Formula	Space group	Case	Method	Remark	Result
Zn3SeS2	Cc, #9	hydrogen in an interstitial position	r2SCAN with HSE06 band edges	-	(+/-) transition level above the valence band 1.87 eV; (+/-) transition level below the conduction band 1.11 eV
TaRe5Te8	P1, #1	temperature: 600, bands: hse06, carriers: holes, doping: 19	phonons at Γ and the response to a field (r2SCAN+rVV10)	-	AMSET input static dielectric constant ε0 16.5; polar phonon effective energy ħω_eff 19 meV
ZrPtS3Te	P3m1, #156	-	rVV10	-	heat of formation -0.8 eV/atom
TlLaCr2O8	P4/nnc, #126	-	r2SCAN	-	4f orbital population per La atom (occupied states) 0.2; La 4f-band center vs. VBM (occupied states) -1.91 eV; 3d orbital population per Cr atom (occupied states) 3.9; Cr 3d-band center vs. VBM (occupied states) -3.66 eV; 2p orbital population per O atom (occupied states) 4.6; O 2p-band center vs. VBM (occupied states) -2.05 eV
Ni2PdAl3	P4/mmm, #123	-	r2SCAN	-	volume-normalised absorption cross-section of a small spherical particle in water over 400–700 nm 22 μm²/μm³; volume-normalised absorption cross-section of a small spherical particle in water over 700–1350 nm 7.3 μm²/μm³
Be2Ga2O5	Ima2, #46	-	r2SCAN, harmonic	-	lowest optical phonon frequency ω_opt(Γ) in r2SCAN (< 0 if imaginary) 110 cm⁻¹; highest optical phonon frequency at the Gamma point calculated with r2SCAN without LO/TO splitting 874 cm⁻¹; ω_min at cell-doubling q-points (r2SCAN, negative if imaginary) 71 cm⁻¹; phonon ω_min (r2SCAN, negative if imaginary, else 0) 0 cm⁻¹; r²SCAN maximum phonon frequency ω_max 1023 cm⁻¹; average phonon frequency ⟨ω⟩ calculated with r2SCAN 475 cm⁻¹
Pd3RhNi4As2P2	I4mm, #107	-	PBEsol	-	heat of formation -0.5 eV/atom
Ti2NbFe5B2	P4/mbm, #127	-	r2SCAN	-	interband part of Im ε(ω) at a photon energy of 3 eV 25; interband part of Im ε(ω) at a photon energy of 5 eV 11
stannite-type Cu2CdSiTe4	-	chlorine atom occupying a tellurium lattice site, 1 in 16	r2SCAN	-	total magnetization of the cell 1 Bohr magnetons; max. atomic spin moment ms 0.300 Bohr magnetons
BaSi6N8O	Imm2, #44	-3.6% biaxial strain in the (001) plane	r2SCAN	-	longest Ba bond length in the first coordination shell 2.798 Å; lattice strain perpendicular to the (001) planes 1.571 %
CsLiPbS2	C2/m	-	r2SCAN+rVV10	-	calculated smallest direct gap 2.27 eV; calculated energy gap including spin-orbit interaction 2.04 eV
cubic SrO(100) with a cubic LuS(100) overlayer	-	-	r2SCAN+rVV10	this method failed a lab check: work of separation	work of separation (WoS) 1.30 J m⁻²
BaBiF5	Pbcm, #57	-	HSE06	-	calculated smallest direct gap 6.95 eV; calculated energy gap including spin-orbit interaction 6.31 eV; calculated SOC-corrected minimum direct gap 6.35 eV
MgO	-	defect pair of a fluorine atom occupying an oxygen lattice site and a nitrogen atom occupying an oxygen lattice site	HSE06	F_O–N_O(+4) may not be converged	pair binding energy (positive = bound) for F_O^{•} + N_O^{•••} -> (F_O-N_O)^{••••} -0.80 eV
Na8As2Po	Immm, #71	-	r2SCAN	-	non-SOC r2SCAN band gap 0.63 eV
TaMo8Fe(1 0 1)	P4/m, #83	-	r2SCAN	-	vacuum work function 3.8 eV
orthorhombic VB(010) with a face-centered cubic Rh(100) overlayer	-	-	r2SCAN+rVV10	-	work of separation (WoS) 5.86 J m⁻²; shortest film–substrate distance 2.30 Å; contact potential difference 1.22 eV
Ni2IrSe6	C2/m, #12	-	r2SCAN+rVV10	-	3d orbital population per Ni atom (occupied states) 8.6; occupied Ni 3d band centre relative to EF -2.74 eV; 5d orbital population per Ir atom (occupied states) 7.6; occupied Ir 5d band centre relative to EF -2.87 eV; 4p orbital population per Se atom (occupied states) 4.3; occupied Se 4p band centre relative to EF -3.69 eV
La2ScHfAs4	P2/m	-	r2SCAN	-	magnitude of the Hf quadrupole coupling constant 230 MHz; highest NQR transition frequency for Hf 46.0 MHz
C8H10Cl2O4Pb2	P2_1/c, #14	-	r2SCAN+rVV10	-	shear modulus μ 13.3 GPa; modulus of elasticity 34.1 GPa; Poisson's ratio ν 0.28; crystal density 3.85 g/cc; bulk modulus under hydrostatic loading 22.9 GPa; universal anisotropy index A^U 1.0
Al2GeS	I-42d, #122	Al/Ge site exchange, charge: 0	r2SCAN	-	antisite pair formation energy (nearby sites) 2.60 eV
BaCuSn	P-6m2, #187	-	LDA	-	V/N 28 Å3/atom
Mg31NiO32	Pm-3m, #221	at 600 K	r2SCAN+U	-	cutoff frequency for 50% of the phonon heat transport in 100 nm grains 164 cm⁻¹; cutoff frequency for 90% of the phonon heat transport in 100 nm grains 446 cm⁻¹
amorphous Ta0.5Bi0.34Ti0.16O2.08	-	-	r2SCAN+rVV10	a learned potential made the glass	Born effective charge averaged over Bi atoms 4.49 e; Born effective charge averaged over O atoms -2.61 e; Born effective charge averaged over Ta atoms 6.20 e; Born effective charge averaged over Ti atoms 5.04 e
Cu5Sb2	Ibam, #72	-	r2SCAN	-	average interband dielectric loss factor ε″ over the 800–2500 nm band 36
K2Hg2F7	Cmmm, #65	-	r2SCAN	-	electronic density of states N(EF) with SO coupling 0.58 per eV per atom
KHgPdF6	C2, #5	-	r2SCAN	-	effective mass of holes at an angle of 10° to [10−1] 14 m₀
TlPb2MnCl8	P2/m, #10	-	r2SCAN+U+rVV10 shifted to the HSE06 gap	-	refractive index (589 nm, nearly ⊥ bc plane) 1.97; RI at 589 nm (8° from the c axis) 2.06; refractive index along the b axis at 589 nm 2.09
TiV2C(0 2 1)	Cmcm, #63	outermost layer Ti, subsurface V	r2SCAN	-	direction-averaged surface stress (tensile positive) 3.2 N/m
ZrTa2Nb3	P4/mmm	-	r2SCAN	-	resistivity–mean free path product along the worst axis 9.63 ×10⁻¹⁶ Ω m²
EuHfO3Cl	C2/m, #12	-	r2SCAN	-	spontaneous magnetization 0.69 T
La2PtSe	P6_3/mmc, #194	-	r2SCAN+rVV10	-	electric field gradient Vzz at La -8.67 ×10²¹ V/m²; asymmetry parameter of the electric field gradient at La 0.00; magnitude of the La quadrupole coupling constant 43.2 MHz; highest NQR transition frequency for La 9.26 MHz; electric field gradient Vzz at Se 1.77 ×10²¹ V/m²; asymmetry parameter of the electric field gradient at Se 0.00